optB86b-vdW gives Hg3(BF4)F [P1] a unit cell volume (Z = 1) of 181.5 Å³ and a volume per atom of 20.17 Å³. r2SCAN meta-GGA predicts that Sr2Ga2O5 [Pbca] has a unit cell volume of 1031 Å³ and a number of atoms in the cell of 72. r²SCAN+rVV10 gives ReO2F3 (rhenium dioxytrifluoride) [P21/c] a unit cell volume (Z = 4) of 314.6 Å³ and a volume per atom of 13.11 Å³. DFT (PBEsol) gives Na2SnZrSe4 [P2/m] a unit cell volume (Z = 1) of 194.1 Å³. r2SCAN meta-GGA predicts that Ba12V4O19 [C2] has a unit cell volume (70 atoms) of 1256 Å³. r2SCAN meta-GGA gives MoAg [R-3m] a unit cell volume (hexagonal axes) of 97.46 Å³ and a number of formula units Z of 3. r2SCAN meta-GGA predicts that K2MoBr5I [I4mm] has a unit cell volume (Z = 2) of 609.4 Å³. DFT-LDA gives MgPbP2 [I-42d] a unit cell volume of 407.1 Å³, a number of atoms in the cell of 16 and a volume per atom of 25.44 Å³. r2SCAN meta-GGA predicts that Cs2ThCl6 [P-3m1] has a unit cell volume of 308.5 Å³ and a number of formula units Z of 1. r2SCAN meta-GGA predicts that Ti2Si2O7 [C2/m] has a unit cell volume (22 atoms) of 242.9 Å³ and a volume per atom of 11.04 Å³. DFT (PBE) gives LiFePb4 [I4/mcm] a unit cell volume (Z = 4) of 591.6 Å³. SevenNet-0 (machine-learned potential) gives ZnSO4 (zinc(II) sulfate) [F-43m] a unit cell volume of 483.5 Å³, a number of formula units Z of 4 and a volume per atom of 20.15 Å³.